Computed values

## trigonal SrMn(CO3)2 (P-31c, trigonal)
r2SCAN+U results
heat of formation: -2.18 eV atom⁻¹